{"compound": "Ti-Ru-Ga compound TiRu2Ga", "space_group": "P4/mmm", "method": "DFT-PBEsol", "min. optical phonon freq. at Γ (imag. as negative) [cm^-1]": 123.0, "phonon contribution to the basal-plane electrical resistivity at 300 K [μΩ-cm]": 16.35, "phonon-induced electrical resistivity in the c direction at 300 K [μΩ-cm]": 9.944, "electron-phonon mass enhancement parameter λ": 0.311, "electron mean free path at 300 K [nm]": 8.493}
{"compound": "chromium niobium fluoride (CrNbF6)", "space_group": "P-1", "method": "r²SCAN+U", "ρ [g/cm³]": 3.72}
{"compound": "tetragonal PbTiO3", "space_group": "P4mm", "system": "+1.6% biaxial strain in the (001) plane", "method": "DFT-PBEsol", "calculated smallest valence-to-conduction band gap at the same k-point [eV]": 1.979}
{"compound": "rock-salt scandium bismuthide", "space_group": "Fm-3m", "method": "DFT-PBEsol", "average DOS within approximately ±0.2 eV of the Fermi level [states/eV per atom]": 0.198, "mean Fermi speed [10⁵ m/s]": 6.413, "Hill shear modulus [GPa]": 33.80, "Young's modulus (Voigt–Reuss–Hill average) [GPa]": 86.45, "c11 [GPa]": 150.5, "c12 [GPa]": 22.42}
{"compound": "monoclinic NbTe2", "space_group": "C2/m", "system": "(010) surface, 7.2 Å film", "method": "DFT-PBEsol", "avg. NN distance r_NN [Å]": 2.644, "film thickness t from the outermost nuclear positions [Å]": 6.165, "shortest interatomic distance [Å]": 2.574}
{"compound": "SrMn2Bi2", "space_group": "P-3m1", "method": "DFT-r2SCAN", "largest site-resolved magnetic moment [μB]": 4.35, "saturation magnetization [T]": 0.00, "ferromagnetic stabilization energy relative to the lowest competing magnetic order [meV per magnetic atom]": -194}
{"compound": "zinc carbide (ZnC5)", "space_group": "P-3m1", "method": "r²SCAN+rVV10", "net magnetization [μB per atom]": 0.00}
{"compound": "gallium(II) sulfide", "system": "isolated sheet, strained +1.5% along both in-plane axes", "method": "DFT-PBEsol", "remark": "doubtful", "min. optical phonon freq. at Γ (imag. as negative) [cm^-1]": 81.37}